Calculated properties

rock salt DySe was studied in GGA-PBEsol (remark: other calculations of this phase find no net moment), where its magnetic moment equals 4.44 μB/formula unit.

PbO (Cmcm) was studied in r²SCAN, where its net magnetic moment per f.u. equals 0.00 μ_B.